## La2FeS4 (space group P-1)
HSE06+D3 results
magnetization M: 0.00 μB per atom